First-principles data

simple cubic elemental antimony
functional: DFT (r2SCAN)
unit cell volume: 29.40 Å³
number of atoms in the cell: 1
volume per atom: 29.40 Å³

B2 P1 Sb1 (P-4m2, #115)
functional: DFT (PBE)
unit cell volume: 59.08 Å³
number of atoms in the cell: 4

Cu3TaTeSe2S (Cm)
functional: DFT (r2SCAN)
unit cell volume (Z = 2): 370.1 Å³
volume per atom: 23.13 Å³

At1 Ca1 H1 O1 (C2/m, #12)
functional: PET-MAD-S 1.6 (machine-learned potential)
unit cell volume: 364.0 Å³
number of formula units Z: 4
volume per atom: 22.75 Å³

S1 Se1 Tl1 Y1 (P63mc, #186)
functional: r2SCAN+rVV10
unit cell volume (8 atoms): 217.0 Å³

Ni7 Ti2 (Fmmm, #69)
functional: DFT (PBEsol)
unit cell volume (36 atoms): 413.5 Å³
volume per atom: 11.49 Å³

ordered SiSe1.5S0.5 (C2, #5)
functional: DFT (PBEsol)
unit cell volume (12 atoms): 294.3 Å³

Cu2 Ni1 (Immm, #71)
functional: DFT (PBEsol)
unit cell volume (6 atoms): 65.74 Å³
volume per atom: 10.96 Å³